DFT results

formula, space group, case, method, remark, result
TlInZrBr6, P-31c, -, r2SCAN+rVV10, -, average net Bader charge per Tl atom 0.73 e; average net Bader charge per In atom 0.79 e; average net Bader charge per Zr atom 2.25 e; average net Bader charge per Br atom -0.63 e
CuNCO, Cmcm, 8 GPa, LDA, -, hole conductivity effective mass (directional harmonic mean) 0.900 m_e
SrAu8Bi3, R3m, -, r²SCAN, -, K0 94 GPa
amorphous Hf50Zr31Si19 oxide, -, -, r2SCAN+rVV10, a learned potential made the glass, mass density ρm 6.93 g/cm^3
Ba2RhInN, P4/mmm, -, r2SCAN+rVV10, -, unscreened plasma energy of the conduction electrons 3.38 eV; lowest plasmon energy 10.17 eV; plasmonic figure of merit −ε′/ε″ at 633 nm 0.72; absorptance averaged over the solar spectrum in the opaque limit 40 %; luminous transmittance T_lum for a 10 nm thin film 46 %; average imaginary part of the interband relative permittivity (800–2500 nm) 35
TmCuSi, P63/mmc, -, r²SCAN, without LO-TO splitting, maximum zone-center phonon frequency (no LO-TO splitting) 349 cm^-1
NbO(AsO4), Pna2_1, -, r²SCAN, -, conduction-band effective mass 1.20 m_e
CoPt5, Amm2, -, HSE06, -, theoretical band-gap energy 0.00 eV
Sc6Ru5Ir, Immm, -, r²SCAN, -, average imaginary part of the interband relative permittivity (800–2500 nm) 7.1
3R-MoS2, -, "point defect O_S, 3a site (0, 0, 0.25), most favorable growth conditions for the defect", r2SCAN+rVV10 with HSE06 band edges, -, defect formation enthalpy with the Fermi energy at midgap 0.47 eV
hexagonal Ta2N(0001) slab, P-31m, terminated by N over 3 Ta, r²SCAN, -, workfunction 5.11 eV
La6SnTe7, P-1, -, r2SCAN+rVV10, -, G-modulus 18 GPa; E-modulus 47 GPa
Dy2CdTe4, Fd-3m, (111) surface, r2SCAN+rVV10, -, surface energy 0.60 J/m2
Al2CS, I-42d, point defect B_C, r2SCAN with HSE06 band edges, -, number of unpaired electrons (q = +2) 3; number of unpaired electrons (q = +1) 2; number of unpaired electrons (q = 0) 1; number of unpaired electrons (q = -1) 0.00
Ta8Rh, I4/mmm, -, r²SCAN, -, theoretical band-gap energy 0.00 eV
Rb7DyFe6O2(PO4)8, P-1, -, r2SCAN+U, -, 3p-projected electron count per P site in the occupied bands 1.0; P 3p-band center vs. VBM (occupied states) -5.25 eV; 2p-projected electron count per O site in the occupied bands 5.1; O 2p-band center vs. VBM (occupied states) -2.97 eV